First-principles data

Formula; Symmetry; Case; Method; Remark; Result
Ti3NSe3; P21/m; -; r2SCAN meta-GGA; -; E_f -1.42 eV per atom
VRh; Cmmm; +3% biaxial strain in the (100) plane; DFT (PBEsol); -; "electronic density of states near the Fermi level (within about 0.2 eV) 0.775 states/eV per atom; mean magnitude of the group velocity on the Fermi surface 2.474 10⁵ m/s; strain energy per atom 23.12 meV per atom; mean in-plane stress (negative in compression) 9.312 GPa"
tetragonal NdSF(001)/hexagonal MoSe2(0001) interface; -; -; r2SCAN+rVV10; -; "work of separation 0.303 J/m²; closest atomic contact across the interface 3.57 Å; interfacial dipole energy 0.0392 eV"
Bi2PdZrO6; C2; O_i defect; r2SCAN with HSE06 band edges; further charges may be stable; 300 K emission peak width (FWHM) for capture of a CBM electron by the -1 charge state 0.51 eV
Cd(0001) on WO2(111) (tugarinovite structure); -; -; r2SCAN+rVV10; -; "work of separation 1.10 J/m²; work of adhesion Wad (at most 2γ_metal) 0.92 J/m²; wetting angle θ 0 °; interface spacing 2.40 Å"
Sr2Mg16Al; R3m; -; r2SCAN meta-GGA; -; "mean atoms-in-molecules (AIM) charge on Sr 1.28 e; mean atoms-in-molecules (AIM) charge on Al -2.19 e"
SrCu4Sn; F-43m; -; r2SCAN meta-GGA; -; "electron DOS effective mass 0.38 m_e; effective conduction band density of states (300 K) 6e+18 cm⁻³; energy of the next conduction band above the lowest one 3.11 eV; hole effective mass 0.42 m_e; effective hole mass for density of states calculations 2.0 m_e; valence-band effective DOS at room temperature 6.9e+19 cm⁻³"
tetragonal AgO; -; -; r2SCAN meta-GGA; -; "mean atoms-in-molecules (AIM) charge on Ag 0.91 e; mean atoms-in-molecules (AIM) charge on O -0.91 e"
Rb2NbI5Br; I4mm; -; r2SCAN+rVV10 shifted to the HSE06 gap; -; "no(589 nm) 2.42; refractive index for 589 nm light polarised parallel to the c-axis 2.95"
Rb2HgRuF6; Fm-3m; -; DFT (PBEsol); -; volume per atom 20.9 Å³/atom
MoGeO2; C2/m; -; DFT-LDA; doubtful: it includes the strain energy of another functional's geometry; E_f -1.57 eV per atom
In2Se3; I41md; -; r2SCAN+rVV10 and r2SCAN; -; "frequency of the most intense IR-active phonon 163 cm⁻¹; band strength A of the most intense IR absorption 256 km/mol; total infrared absorption intensity 730 km/mol; highest polar LO phonon frequency 255 cm⁻¹"
RuIr3Te8(0001) surface; P-3m1; -; the study of adsorption in HSE06 (starting from r2SCAN's structures); -; "HSE06 ΔE_ads(C) 3.76 eV; HSE06 adsorption energy of C relative to that of CH3 2.98 eV"
Ag2CuTaSe4; P-42m; -; r2SCAN+rVV10; -; E_f -0.48 eV per atom
MoTa2W3; P-3m1; -; r2SCAN meta-GGA; -; ρλ figure of merit for c-axis transport 9.082 10⁻¹⁶ Ω m²
Ti4Ga5Sn; P4/m; -; r2SCAN meta-GGA; -; bulk modulus B0 114 GPa
Cu3AuAg8; C2/m; -; SOGGA; doubtful: the cell and its end members may not have kept one structure; AuAg2–CuAg2 mixing energy (Immm endmembers as reference) 17.31 meV per atom
Ba4P2O; Cmce; -; r2SCAN + SOC; The undoped crystal's own electrons and holes change the coefficient by 10 μV/K or more up to 10¹⁸ per cm³ at 900 K, and the second set's often at heavier doping and lower temperature too. Those values hang on the gap, and on giving electrons and holes the same relaxation time. r2SCAN usually makes a gap too narrow. HSE06 gives these bands a gap of 1.58 eV; intrinsic conductivity normalised by the relaxation time τ at 900 K 0.0047 ×10¹⁸ per Ω m s
AgHgBiF6; P3; -; SevenNet-l3i5 (machine-learned potential); -; min. optical phonon freq. at Γ (imag. as negative) 25.41 cm⁻¹
interface of SrSnO3 with Sr0.5Ca0.5Zr0.5Hf0.5O3 (substrate: SrSn0.75Ti0.25O3(001)); -; -; a dielectric-dependent hybrid + SOC; -; "valence band offset (SrSnO3 relative to Sr0.5Ca0.5Zr0.5Hf0.5O3) -0.208 eV; computed band gap of SrSnO3 4.44 eV; computed band gap of Sr0.5Ca0.5Zr0.5Hf0.5O3 6.20 eV"
amorphous Ge33Se37S30; -; -; r2SCAN+rVV10; "a learned potential made the glass; its conductivities tend to be high"; "Cahill-Pohl lower limit to the thermal conductivity at room temperature 0.30 W/m·K; high-T Cahill-Watson-Pohl minimum thermal conductivity 0.30 W/m·K; longitudinal acoustic (LA) sound velocity vLA 2.46 km s⁻¹; vT 1.37 km s⁻¹"
NaCe3Br8; R-3m; -; HSE06 hybrid DFT; -; largest absolute integrated magnetization in any Ce atomic sphere 1.24 μB
Mn3Ni2; P4/mmm; -; r2SCAN meta-GGA; -; E_f -0.24 eV per atom
YZrSb; P4/nmm; -; r2SCAN+rVV10; -; "real part of the dielectric function at 633 nm 3.9; imaginary dielectric function ε2(633 nm) 11"